K2Cd3Te4 [No. 62] was studied in HSE06, with r2SCAN's spin-orbit correction, where its theoretical energy gap of the photodiode's absorbing layer equals 2.14 eV.